Computed values

Zn₂SiSe₄ (space group I-4) | HSE | cell volume V (14 atoms): 330.0 Å³ | volume per atom: 23.57 Å³
PtNaCsH₂ (space group R3m) | WC | volume of the unit cell (hexagonal axes): 399.3 Å³ | number of formula units Z: 3 | volume per atom: 26.62 Å³
L12 Fe₃Ge | MACE-MPA-0 (machine-learned potential) | unit cell volume: 48.81 Å³ | number of formula units Z: 1
AlInSc₂N₄ (space group Cmmm) | GGA-PBEsol | unit cell volume: 173.1 Å³ | number of atoms in the cell: 16
cubic TiBaO₃ | optB88-vdW | unit cell volume (Z = 1): 64.30 Å³ | volume per atom: 12.86 Å³
TiSn3S8 (space group R-3m) | GGA-PBEsol | cell volume V (hexagonal axes, Z = 3): 799.6 Å³
Pt₂TiZrSi₂ (space group P-4m2) | r²SCAN+D3(BJ) | unit cell volume (6 atoms): 106.1 Å³ | volume per atom: 17.68 Å³
V₂Ta (space group I4/mmm) | LDA | volume of the conventional unit cell (Z = 2): 85.12 Å³
GaSe (space group F-43m) | r²SCAN-L | conventional cell volume: 229.8 Å³ | number of formula units Z: 4
La₂Be₃As₂P₂ (space group Amm2) | PET-MAD-S 1.6 (machine-learned potential) | conventional cell volume: 416.4 Å³ | number of formula units Z: 2 | volume per atom: 23.13 Å³
Nb₂AsP (space group Cm) | r²SCAN | volume of the conventional unit cell: 267.8 Å³ | number of formula units Z: 4
In2Al3N5 (space group I-4m2) | TM | cell volume V: 245.8 Å³ | number of atoms in the cell: 20